Calculated properties

Formula	Symmetry	System	Method	Remark	Result	measured
SnF<sub>4</sub>	I4<sub>1</sub>/a	absolute temperature 300 K	DFT (r2SCAN)	-	frequency ω at which the normalized cumulative κ<sub>L</sub> reaches 50% 49 cm⁻¹; frequency ω at which the normalized cumulative κ<sub>L</sub> reaches 90% 176 cm⁻¹	-
Ti2GaAl2	P4/m	-	DFT (r2SCAN)	-	C16 -3.8 GPa	-
LiN<sub>3</sub>·H<sub>2</sub>O	P6<sub>3</sub>/mcm	holes	HSE06+SOC	-	maximum S²σ/τ at 300 K 5.8 ×10¹⁰ W/(m K² s); maximum S²σ/τ at 600 K 11 ×10¹⁰ W/(m K² s); maximum S²σ/τ at 900 K 15 ×10¹⁰ W/(m K² s)	-
RbIr<sub>4</sub>GaAl<sub>2</sub>Ge	I4mm	-	r2SCAN+rVV10	-	shear modulus 61 GPa; Young's modulus E 133 GPa	-
SrMgAl<sub>4</sub>	P-3m1	Cd at the Mg position, 1 out of 9	DFT-LDA	doubtful: it includes the strain energy of another functional's geometry	energy of substitution 0.39 eV	-
Mg<sub>3</sub>Ag<sub>4</sub>Zn<sub>4</sub>	I4/mmm	-	DFT (r2SCAN)	-	orbital-resolved DOS at E<sub>F</sub> for Ag 4d (eV⁻¹ per Ag atom) 0.027; orbital-resolved DOS at E<sub>F</sub> for Zn 3d (eV⁻¹ per Zn atom) 0.004	-
TaNi<sub>7</sub>	P-6m2	-	DFT (r2SCAN)	-	NN Ni–Ni separation 2.43 Å; closest Ta–Ni contact distance 2.52 Å	-
Si<sub>3</sub>CCl<sub>8</sub>	P-1	-	r2SCAN+rVV10	-	average net Bader charge per Si atom 2.94 e; average net Bader charge per C atom -2.77 e; average net Bader charge per Cl atom -0.76 e	-
Cs<sub>2</sub>GeO<sub>3</sub>	Cmcm	-	r2SCAN0	-	formation enthalpy -1.85 eV/atom	-
Ca5Pd2Au	I4/mcm	-	DFT (r2SCAN)	-	total DOS at the Fermi energy calculated with SOC 0.56 per eV per atom	-
Mg<sub>6</sub>Ga<sub>2</sub>N	Fm-3m	-	SCAN+rVV10	-	volume 17.4 Å³ per atom	-
RbSbTeO6	P312	-	r2SCAN shifted to the HSE06 gap	-	threshold energy for direct absorption of 1 per micrometer 5.24 eV; calculated absorption onset relative to the band gap 0.66 eV; threshold energy for direct absorption of 10 per micrometer 5.46 eV; α at 589 nm (direct transitions only) 0.00 per μm; ideal solar cell efficiency η (thickness L = 0.5 μm, direct absorption) 0.0 %	-
FeGeVO<sub>5</sub>	C2/c	-	r2SCAN+U	-	net magnetization 0.38 μB/atom	-
MgGeP<sub>2</sub>	P-4m2	-	DFT-LDA	doubtful: the gap is so narrow that the bands may be crossed or inverted	calculated direct gap E<sub>g</sub>,dir 0.126 eV	MgGeP2 (sphalerite, F-43m): band gap 2.0 eV
YSnF<sub>7</sub>	P2<sub>1</sub>/c	-	DFT (r2SCAN)	-	Y 4d orbital occupancy per atom 0.9; normalized first moment of the occupied Y 4d projected density of states about the VBM -2.24 eV; Sn 5s orbital occupancy per atom 0.5; normalized first moment of the occupied Sn 5s projected density of states about the VBM -5.64 eV; Sn 5p orbital occupancy per atom 0.6; normalized first moment of the occupied Sn 5p projected density of states about the VBM -3.28 eV	-
Ag<sub>2</sub>Te<sub>2</sub>O<sub>5</sub>	Ima2	-	r2SCAN+rVV10	-	Ag 4d orbital occupancy per atom 9.8; normalized first moment of the occupied Ag 4d projected density of states about the VBM -2.35 eV; Te 5s orbital occupancy per atom 1.4; normalized first moment of the occupied Te 5s projected density of states about the VBM -9.04 eV; Te 5p orbital occupancy per atom 1.9; normalized first moment of the occupied Te 5p projected density of states about the VBM -5.17 eV	-
CsRb<sub>2</sub>MoCl<sub>6</sub>	Pmmn	-	r2SCAN+U+rVV10	-	magnitude of the Rb quadrupole coupling constant 8.57 MHz; position of the highest-frequency peak in the rubidium NQR spectrum 4.68 MHz; Mo-site V<sub>zz</sub> -0.25 ×10²¹ V/m²; η of the EFG at Mo 0.27; magnitude of the Mo quadrupole coupling constant 0.131 MHz; position of the highest-frequency peak in the molybdenum NQR spectrum 0.039 MHz	-
CrNi6Ir	I4/mmm	-	DFT (r2SCAN)	-	unscreened intraband plasma energy 4.47 eV; smallest principal value of unscreened ħω_p 4.27 eV; plasmonic quality factor −ε<sub>1</sub>/ε<sub>2</sub> at 633 nm 0.41; α<sub>s</sub> (opaque sample) 29 %; visible light transmittance of a 10 nm film 14 %; hyperbolic window width 0.00 eV	-
Co<sub>4</sub>NiIr<sub>3</sub>	C2/m	-	DFT (r2SCAN)	-	average net Bader charge per Co atom 0.43 e; average net Bader charge per Ni atom 0.05 e; average net Bader charge per Ir atom -0.59 e	-
SrAgAsO<sub>4</sub>	Cmcm	Cd at the Ag position	r2SCAN with HSE06 band edges	-	no. of unpaired e⁻ (charge +1) 0.00; no. of unpaired e⁻ (charge 0) 1; no. of unpaired e⁻ (charge -1) 0.00	-
MgHg<sub>4</sub>S<sub>3</sub>Te<sub>2</sub>	R3m	-	HSEsol	-	volume 28.2 Å³ per atom	-
ScOCl	Pmmn	F at the O position, growth conditions most conducive to defect formation	r2SCAN+rVV10 with HSE06 band edges	further charges may be stable	E<sub>form</sub> at the VBM (q = +1) -4.07 eV; E<sub>form</sub> at the VBM (q = 0) 0.72 eV; E<sub>form</sub> at the VBM (q = -1) 6.07 eV	-
MgRuO<sub>4</sub>F	C2/m	-	DFT (r2SCAN)	-	net magnetization 0.14 μB/atom	-
troilite FeS	-	-	r2SCAN shifted to the HSE06 gap	-	static index of refraction (electronic only) 3.43; electronic contribution to the dielectric constant 11.8; refractive index at 589 nm 4.18; long-wavelength refractive-index anisotropy 0.039; birefringence value (Δn) at λ = 589 nm 0.146; threshold energy for direct absorption of 1 per micrometer 2.36 eV	-
NdPtSn	P-62m	-	DFT (r2SCAN)	metallic, and in good metals electrons carry most of the heat	B/G ratio 2.06; longitudinal acoustic velocity 4.05 km s⁻¹; transverse acoustic velocity 2.20 km s⁻¹; average elastic wave velocity v<sub>m</sub> 2.45 km s⁻¹; Debye temperature 257 K; minimum lattice thermal conductivity κ<sub>min</sub> 0.58 W m-1 K-1	-
LiAgO2	P42/mmc	-	DFT (r2SCAN)	-	energy offset between the first and second valence bands 0.54 eV	-
Mg6GeO8	Fm-3m	-	DFT (PBEsol)	-	electron band mass 0.35 m₀	-
Mg<sub>2</sub>Cd<sub>3</sub>S<sub>4</sub>Te	I-4m2	Ga at the Cd position (next to 4 S), 1 out of 15	MACE-MPA-0 (machine-learned potential)	-	energy of substitution 0.43 eV	-
Ca<sub>2</sub>Au<sub>4</sub>ZnGe<sub>3</sub>	P-4m2	-	DFT (r2SCAN)	-	Ca-site V<sub>zz</sub> 0.80 ×10²¹ V/m²; η of the EFG at Ca 0.59; magnitude of the Ca quadrupole coupling constant 0.789 MHz; position of the highest-frequency peak in the calcium NQR spectrum 0.163 MHz; Zn-site V<sub>zz</sub> -0.60 ×10²¹ V/m²; η of the EFG at Zn 0.00	-
CrB-type ScSi	-	-	the RPA on the volume (on r2SCAN's orbitals)	-	RPA atomic volume 17.98 Å³ per atom	-
CuC<sub>2</sub>S<sub>2</sub>O<sub>6</sub>F<sub>6</sub>	P-1	-	r2SCAN+U+rVV10	-	density 2.89 g cm⁻³; energy relative to the most stable decomposition products 129 meV/atom	-
Mg<sub>2</sub>Fe<sub>3</sub>As	R-3m	-	DFT (r2SCAN)	-	Mg-site V<sub>zz</sub> -1.22 ×10²¹ V/m²; η of the EFG at Mg 0.00; magnitude of the Mg quadrupole coupling constant 5.86 MHz; position of the highest-frequency peak in the magnesium NQR spectrum 1.76 MHz; Fe-site V<sub>zz</sub> -6.01 ×10²¹ V/m²; η of the EFG at Fe 0.66	-